DFT results

With r2SCAN+rVV10, we obtain for Ag2BiAuCl6 [P1] an average Bader volume of Ag of 20.2 Å^3, an average Bader volume of Bi of 20.3 Å^3, an average Bader volume of Au of 26.2 Å^3 and an average Bader volume of Cl of 29.5 Å^3.
Calculations on PbClF(001) on a Cu2CdGeSe4(001) substrate with r2SCAN+rVV10 yield an ideal work of separation of 0.421 J m⁻², a d_min (film–substrate) of 2.68 Å and an interfacial dipole energy of 0.189 eV.
Calculations on hexagonal Pd2Ge (biaxial ε_∥ = +2%, (0001) plane) with HISS yield a D(E) averaged from about 0.2 eV below to about 0.2 eV above E_F of 0.176 states/eV per atom, a strain energy of 4.784 meV/atom and a mean in-plane stress σ_∥ (positive = tensile) of 1.770 GPa.
Calculations on Sc2NH2 [P-3m1] with DFT-r2SCAN yield an ε_2 at 0.5 eV excluding the intraband (Drude) term of 0.00, an ε_2 at 0.75 eV excluding the intraband (Drude) term of 0.00, an ε_2 at 1 eV excluding the intraband (Drude) term of 0.18, an ε_2 at 1.25 eV excluding the intraband (Drude) term of 2.9, an ε_2 at 1.5 eV excluding the intraband (Drude) term of 7.0 and an ε_2 at 2 eV excluding the intraband (Drude) term of 6.6.
Calculations on Y2PoS2 [P-3m1] with r2SCAN+rVV10 yield a mean net atomic charge of Y from Bader analysis of 1.97 e, a mean net atomic charge of Po from Bader analysis of -1.24 e and a mean net atomic charge of S from Bader analysis of -1.35 e.
With r2SCAN+U, we obtain for diuranium oxide phosphate [Cmce] an incompressibility of 133 GPa.
With DFT-PBEsol, we obtain for double perovskite strontium aluminum tantalate [Fm-3m] (remark: without LO-TO splitting) an ω_max(Γ) of 858 1/cm.
With DFT-r2SCAN, we obtain for platinum trifluoride [R-3] an incompressibility of 43 GPa.